Computed values

Crystal, Symmetry, Method, Result
hexagonal AgCuTi, P6/mmm, PBEsol, volume of the conventional unit cell (Z = 4) 176.6 Å³
cubic Cd₄RhY, F4̄3m, CAM-B3LYP, unit cell volume 486.7 Å³; number of atoms in the cell 24
tetragonal Ni₅FeGe₂, I4₁/amd, r2SCAN, conventional cell volume 361.9 Å³; number of formula units Z 4
tetragonal Cu₃Sr₂O₄Br₂, I4/mmm, r2SCAN, unit cell volume 404.1 Å³; number of formula units Z 2
orthorhombic Pt₂CoSi₆, Immm, LDA, conventional cell volume 261.4 Å³; number of atoms in the cell 18; volume per atom 14.52 Å³
Cs6HgBiF2, Fm-3m, PBEsol, unit cell volume 1612 Å³; number of formula units Z 4
trigonal CdBe₄Se₅, P3m1, GFN1-xTB (tight binding), volume of the unit cell 381.1 Å³; number of atoms in the cell 20
monoclinic Al₂YScN₄, Pm, PBE, unit cell volume 104.5 Å³; number of atoms in the cell 8
Ca7La16Sn8GeO48, R3, HSE06, cell volume V (hexagonal axes) 3444 Å³; number of atoms in the cell 240
Ga5As4Sb, Cm, PBE+D3, unit cell volume (20 atoms) 497.4 Å³
tetragonal In₃Ir, P4₂/mnm, r2SCAN, unit cell volume 359.8 Å³; number of atoms in the cell 16
tetragonal Au₂CuAsTe₄, I4̄2m, r²SCAN+SOC, unit cell volume 467.6 Å³; number of atoms in the cell 16; volume per atom 29.22 Å³
CsKLaBiSe4, P2/m, PBEsol, unit-cell volume (8 atoms) 262.4 Å³; volume per atom 32.80 Å³
orthorhombic LiTaO₃ (lithium metatantalate), Cmcm, r2SCAN, cell volume V 280.8 Å³; number of atoms in the cell 20; volume per atom 14.04 Å³
tetragonal Zn₉Au₂Sm, I4₁/amd, r2SCAN, unit cell volume (48 atoms) 775.2 Å³
hexagonal Ir₃LaGe₂, P6/mmm, PET-MAD-S 1.6 (machine-learned potential), unit cell volume 106.8 Å³; number of atoms in the cell 6
orthorhombic CuPdSc, Cmcm, r2SCAN, volume of the conventional unit cell 195.4 Å³; number of formula units Z 4; volume per atom 16.28 Å³
rhombohedral sodium niobium oxide, R3c, LDA, "conventional cell volume (hexagonal axes, 30 atoms) 345.1 Å³"
MoIr5Si4, P4/mmm, MACE-MPA-0 (machine-learned potential), unit cell volume (10 atoms) 135.2 Å³; volume per atom 13.52 Å³
cubic TlPN₂, Fd3̄m, HSE06, cell volume V 417.9 Å³; number of formula units Z 8; volume per atom 13.06 Å³
Fe4Co2PtNi, C2/m, PBE, unit cell volume 192.9 Å³; number of formula units Z 2
monoclinic GaInSe₂, Pm, PBE+D3(BJ), cell volume V 213.5 Å³; number of formula units Z 2; volume per atom 26.68 Å³
trigonal Mg₆CaBa₂Sb₆, P3̄1m, PBEsol, unit cell volume 457.4 Å³; number of atoms in the cell 15
AlGe2Sb, I-42d, PBEsol, unit-cell volume (16 atoms) 420.5 Å³